formula  functional  remark  result  experiment
Tm/BAs(001)  r2SCAN with HSE06 band edges  this method failed a lab check: a barrier's change between two contacts on one III–V crystal; this method failed a lab check: a barrier's change between two nitrides or other such compounds on Si or Ge; 4f levels left out  electron barrier 0.99 eV; hole barrier 0.77 eV  -
Im-3m Fe(110) on Pnma CaSnO3(001), fit 2  r2SCAN+rVV10 with HSE06 band edges  this method failed a lab check: a barrier's change between two metals on one substrate  electron barrier 0.0749 eV; hole barrier 4.13 eV  -
P42/mnm RuO2(100) on R-3m KBiS2(10-14)  r2SCAN+rVV10 with HSE06 band edges  this method failed a lab check: a barrier's change between two metals on one substrate  electron barrier 0.806 eV; hole barrier 0.886 eV  -
Ni(001) on SiO2(001) (α-cristobalite structure)  r2SCAN+rVV10 with HSE06 band edges  -  electron barrier 3.33 eV  Ni on SiO2 (amorphous): Schottky barrier for electrons 3.65 eV (film, SiO2 electron affinity taken as 0.9 eV, C-V)
Fm-3m Ag(111) on Immm Na2PtO2(001)  r2SCAN+rVV10 with HSE06 band edges  this method failed a lab check: a barrier's change between two metals on one substrate  electron barrier 2.33 eV; hole barrier 0.862 eV  -
hexagonal MoTe₂(0001) covered by orthorhombic SrSn(010)  r2SCAN+rVV10 with HSE06 band edges  this method failed a lab check: a barrier's change between two metals on one substrate  electron barrier 0.246 eV; hole barrier 0.962 eV  -
cubic MgO(100) covered by tetragonal RuO₂(110)  r2SCAN+rVV10 with HSE06 band edges  this method failed a lab check: a barrier's change between two metals on one substrate  electron barrier 4.60 eV; hole barrier 2.09 eV  -
Pt(111)/AlN(112̄0) interface  r2SCAN+rVV10 with HSE06 band edges  -  electron barrier 3.44 eV  Pt on AlN: Schottky barrier for electrons 0.9 eV (film, 293 K, apparent barrier, ideality factor 5.5, inhomogeneous interface, 2 nm GaN cap, Si-doped, I-V)
CaSi/GaAs(110)  r2SCAN with HSE06 band edges  this method failed a lab check: a barrier's change between two contacts on one III–V crystal; this method failed a lab check: a barrier's change between two nitrides or other such compounds on Si or Ge  electron barrier 0.09 eV; hole barrier 1.14 eV  -
tetragonal ZnF₂(100) covered by hexagonal TaB₂(101̄2)  r2SCAN+rVV10 with HSE06 band edges  this method failed a lab check: a barrier's change between two metals on one substrate  electron barrier 0.96 eV; hole barrier 5.19 eV  -
YIn/c-BN(110)  r2SCAN with HSE06 band edges  this method failed its lab check  electron barrier 2.64 eV; hole barrier 3.14 eV  -
orthorhombic LaYO₃(100) covered by cubic Ag(100)  r2SCAN+rVV10 with HSE06 band edges  this method failed a lab check: a barrier's change between two metals on one substrate  electron barrier 2.99 eV; hole barrier 3.36 eV  -
CoAl/GaP(100)  r2SCAN with HSE06 band edges  this method failed a lab check: a barrier's change between two contacts on one III–V crystal; this method failed a lab check: a barrier's change between two nitrides or other such compounds on Si or Ge  electron barrier 1.22 eV; hole barrier 1.02 eV  -
trigonal SrMg₂As₂(0001) covered by cubic TmMg(100)  r2SCAN+rVV10 with HSE06 band edges  this method failed a lab check: a barrier's change between two metals on one substrate; 4f levels left out  electron barrier 0.34 eV; hole barrier 1.52 eV  -
TiAl(101)/LiGaO₂(010) interface  r2SCAN+rVV10 with HSE06 band edges  -  electron barrier 0.94 eV  -
P6422 TaSi2(0001) on P21/c As2Se3(010)  r2SCAN+rVV10 with HSE06 band edges  this method failed a lab check: a barrier's change between two metals on one substrate  electron barrier 1.09 eV; hole barrier 0.872 eV  -